First-principles data

Calculations on a Ta<sub>Ca</sub> center in Ca<sub>4</sub>Ta<sub>2</sub>O<sub>9</sub> in P2<sub>1</sub>/c, #14 (site 2d at 0.5 0 0.5) with DFT-HSE06 (remark: further charges may be stable) yield a (2+/3+) level relative to the valence band maximum of 4.73 eV, a (2+/3+) level's depth below the conduction band minimum of 0.85 eV, a (1+/2+) level relative to the valence band maximum of 5.07 eV, a (1+/2+) level's depth below the conduction band minimum of 0.51 eV, a (0/1+) level relative to the valence band maximum of 5.18 eV and a (0/1+) level's depth below the conduction band minimum of 0.40 eV.
Calculations on TiIn in Pnma, #62 with DFT-r2SCAN yield an atomic volume of 19.6 A^3/atom.
Calculations on conduction-band electrons in LaBiO<sub>3</sub> in R-3, #148 with HSE06 + spin-orbit coupling yield a thermoelectric power (TEP) at 600 K with doping of 1e+18 per cubic centimetre of -616 μV/K, a thermoelectric power (TEP) at 600 K with doping of 1e+19 per cubic centimetre of -420 μV/K, a thermoelectric power (TEP) at 600 K with doping of 1e+20 per cubic centimetre of -238 μV/K and a thermoelectric power (TEP) at 600 K with doping of 1e+21 per cubic centimetre of -113 μV/K.
With r2SCAN+rVV10, we obtain for Fm-3m Xe(111) on Fm-3m BaF2(111) a W<sub>sep</sub> of 0.188 J/m², a shortest interatomic distance across the interface of 3.74 Å and a dipole potential step across the interface of -0.140 eV.